Computed values

[LAK] AcAs [Fm-3m]: mass per unit volume = 7.25 g/cm^3
[r2SCAN] Sr2AmVO6 [Fm-3m]: principal EFG component Vzz at the Sr site = -0.52 ×10²¹ V/m², quadrupole asymmetry parameter for strontium = 0.00, absolute value of the nuclear quadrupole coupling constant of strontium = 3.85 MHz, highest zero-field quadrupole resonance frequency of the Sr nuclei = 0.642 MHz, principal EFG component Vzz at the V site = 2.17 ×10²¹ V/m², quadrupole asymmetry parameter for vanadium = 0.00
[r²SCAN shifted to the HSE06 gap] Ca5TaN5 [Pbcm]: refractive index along the a axis at 589 nm = 2.42, index of refraction for b-polarized light (589 nm) = 2.49, refractive index at 589 nm for light polarized along c = 2.45
[r2SCAN] Zr5GaSn2 [I4/mcm]: second-order elastic constant C11 = 221 GPa, second-order elastic constant C12 = 83.1 GPa, second-order elastic constant C13 = 64.2 GPa, second-order elastic constant C33 = 171 GPa, second-order elastic constant C44 = 42.6 GPa, second-order elastic constant C66 = 76.0 GPa
[r2SCAN] ordered Ge0.875Si0.125 [Cm], +2.25% shear strain between [100] and [010]: lowest q = 0 optical phonon frequency ν_opt (minus sign if imaginary) = 66.43 1/cm
[r2SCAN] RbTl2BiF6 [P21/c]: 6s-projected electron count per Bi site in the occupied bands = 1.8, Bi 6s-band center vs. VBM (occupied states) = -7.36 eV, 6p-projected electron count per Bi site in the occupied bands = 1.0, Bi 6p-band center vs. VBM (occupied states) = -4.02 eV, 2p-projected electron count per F site in the occupied bands = 5.7, F 2p-band center vs. VBM (occupied states) = -2.79 eV
[r2SCAN] Sc4W2Si3C3 [C2/c]: mean atomic volume = 14.6 A^3/atom
[r2SCAN] Ca3LaPd2 [Pmc21]: ratio of absorption cross-section to particle volume for a small sphere suspended in water at wavelengths of 400 to 700 nm = 32 μm²/μm³, ratio of absorption cross-section to particle volume for a small sphere suspended in water at wavelengths of 700 to 1350 nm = 5.9 μm²/μm³
[r²SCAN+rVV10 with HSE06 band edges] PtGe(101) [Pnma] on an YPtSb(110) [F-43m] substrate (remark: this method failed a lab check: a barrier's change between two metals on one substrate): Schottky barrier height for electrons = 0.720 eV, Schottky barrier height for holes = -0.0772 eV
[r2SCAN] Ta2V4C3P3 [C2/c]: free-carrier plasma frequency = 3.29 eV, root-mean-square Fermi velocity = 3.43 ×10⁵ m/s, interconnect figure of merit ρλ = 16.3 ×10⁻¹⁶ Ω m², ħω_p,min = 3.21 eV, highest plasma frequency ωp in any direction = 3.42 eV, ρλ along the most favorable axis = 15.3 ×10⁻¹⁶ Ω m²
[rev-vdW-DF2] ordered Mg0.2Hg0.8Se [R3m]: calculated band gap = 0.00 eV
[MACE-MPA-0 (machine-learned potential)] Nb5CN4 [P-6m2]: Hill shear modulus = 140.2 GPa, aggregate Young's modulus Y (VRH) = 372.4 GPa, elastic stiffness coefficient c11 = 579.4 GPa, elastic stiffness coefficient c12 = 264.0 GPa, elastic stiffness coefficient c13 = 221.1 GPa, elastic stiffness coefficient c33 = 673.7 GPa